Calculated properties

DFT-r2SCAN predicts that Ba3Nb32VO56 (Pm) has a unit cell volume of 1154 Å³ and a number of atoms in the cell of 92.
r2SCAN+rVV10 predicts that monoclinic Sr₃Bi₄O₉ (P2₁/m, #11) has a unit cell volume (64 atoms) of 1166 Å³.
EAM (force field) gives rhombohedral PdAuCu₂ (R3m, #160) a unit cell volume (hexagonal axes, Z = 3) of 170.2 Å³.
DFT-HSE06 gives trigonal BaMnWO₆ (P312, #149) a unit cell volume of 129.2 Å³, a number of atoms in the cell of 9 and a volume per atom of 14.36 Å³.